Computed values

r2SCAN run on Au3Co3CuIn3 [P3m1, #156] finished: near-Fermi-level density of states (DOS, window half-width ≈ 0.2 eV) = 0.532 states/eV per atom, spin polarization near the Fermi level = -24.85 %, largest atomic spin magnetic moment = 1.850 μB
LDA run on MnTa4 [I4/m, #87] finished: near-Fermi-level density of states (DOS, window half-width ≈ 0.2 eV) = 0.867 states/eV per atom
LDA (VWN) run on AlErSi2 [P-3m1, #164] finished: near-Fermi-level density of states (DOS, window half-width ≈ 0.2 eV) = 4.257 states/eV per atom, spin polarization near the Fermi level = -95.05 %, largest atomic spin magnetic moment = 2.404 μB
PBEsol run on BaCuGe2 [R-3m, #166] finished: near-Fermi-level density of states (DOS, window half-width ≈ 0.2 eV) = 0.343 states/eV per atom, Fermi velocity averaged over the Fermi surface = 6.438 10⁵ m/s
PBEsol run on CP2Zn [R-3m, #166] finished: near-Fermi-level density of states (DOS, window half-width ≈ 0.2 eV) = 0.386 states/eV per atom, Fermi velocity averaged over the Fermi surface = 7.053 10⁵ m/s
r2SCAN run on AgPt2V [P4/mmm, #123] finished: near-Fermi-level density of states (DOS, window half-width ≈ 0.2 eV) = 0.699 states/eV per atom, Fermi velocity averaged over the Fermi surface = 4.788 10⁵ m/s
WC run on AuPd3Zr4 [Pm, #6] finished: near-Fermi-level density of states (DOS, window half-width ≈ 0.2 eV) = 0.994 states/eV per atom
optB88-vdW run on AsIrPd5 [P4/mmm, #123] finished: near-Fermi-level density of states (DOS, window half-width ≈ 0.2 eV) = 1.113 states/eV per atom, spin polarization near the Fermi level = -30.06 %, largest atomic spin magnetic moment = 0.748 μB
r²SCAN+D3(BJ) run on PtTe [R-3m, #166], -1.6% (0001) biaxial strain finished: near-Fermi-level density of states (DOS, window half-width ≈ 0.2 eV) = 0.437 states/eV per atom, Fermi velocity averaged over the Fermi surface = 8.341 10⁵ m/s, strain-induced change in total energy = 5.948 meV atom⁻¹, ⟨σ_∥⟩ (tension positive) = -2.590 GPa
HISS run on Al3NbRu4 [Cmmm, #65], -1.6% (100) biaxial strain finished: near-Fermi-level density of states (DOS, window half-width ≈ 0.2 eV) = 0.202 states/eV per atom
HISS run on AuPtSc [I4mm, #107] finished: near-Fermi-level density of states (DOS, window half-width ≈ 0.2 eV) = 0.399 states/eV per atom, Fermi velocity averaged over the Fermi surface = 6.232 10⁵ m/s
r2SCAN run on As5GaIn4 [R-3m, #166] (remark: doubtful) finished: near-Fermi-level density of states (DOS, window half-width ≈ 0.2 eV) = 0.488 states/eV per atom
LDA run on Ba2O6YZr [C2/m, #12], biaxially strained by +2.25% in the (010) plane, cell otherwise fixed finished: near-Fermi-level density of states (DOS, window half-width ≈ 0.2 eV) = 0.976 states/eV per atom
WC run on GeSc2Se [R-3m, #166] finished: near-Fermi-level density of states (DOS, window half-width ≈ 0.2 eV) = 0.222 states/eV per atom, Fermi velocity averaged over the Fermi surface = 5.169 10⁵ m/s
PBEsol run on AuHfPt2 [P4/mmm, #123] finished: near-Fermi-level density of states (DOS, window half-width ≈ 0.2 eV) = 0.263 states/eV per atom, Fermi velocity averaged over the Fermi surface = 7.395 10⁵ m/s, modulus of rigidity (Hill average) = 73.57 GPa, modulus of elasticity (Hill average) = 198.2 GPa, single-crystal elastic constant C11 = 263.7 GPa, single-crystal elastic constant C12 = 217.9 GPa
r²SCAN+rVV10+SOC run on Pt2SnY [P63/mmc, #194], (10-10)-oriented surface, 7.8 Å thick finished: near-Fermi-level density of states (DOS, window half-width ≈ 0.2 eV) = 0.628 states/eV per atom
revTPSS run on MgZn2Zr [Fm-3m, #225] finished: near-Fermi-level density of states (DOS, window half-width ≈ 0.2 eV) = 0.309 states/eV per atom, Fermi velocity averaged over the Fermi surface = 5.557 10⁵ m/s
optB88-vdW run on AgPt5Se [P4/mmm, #123] finished: near-Fermi-level density of states (DOS, window half-width ≈ 0.2 eV) = 0.580 states/eV per atom
r2SCAN run on Au5Cu [P-62m, #189] finished: near-Fermi-level density of states (DOS, window half-width ≈ 0.2 eV) = 0.290 states/eV per atom
r2SCAN run on Lu3O [P63/mcm, #193] finished: near-Fermi-level density of states (DOS, window half-width ≈ 0.2 eV) = 0.843 states/eV per atom
r²SCAN+D3(BJ)-ATM+SOC run on CGaNb2 MAX phase [P63/mmc, #194], -1.5% (0001) biaxial strain finished: near-Fermi-level density of states (DOS, window half-width ≈ 0.2 eV) = 0.393 states/eV per atom, strain-induced change in total energy = 5.782 meV atom⁻¹, ⟨σ_∥⟩ (tension positive) = -4.542 GPa
SCAN run on CMgYZr2 [P4/mmm, #123] finished: near-Fermi-level density of states (DOS, window half-width ≈ 0.2 eV) = 0.610 states/eV per atom
LDA run on Pt3W [Pm-3n, #223] finished: near-Fermi-level density of states (DOS, window half-width ≈ 0.2 eV) = 0.324 states/eV per atom
rev-vdW-DF2 run on Ta7Mo [R-3m], (11-20) surface, 11.5 Å film finished: near-Fermi-level density of states (DOS, window half-width ≈ 0.2 eV) = 1.176 states/eV per atom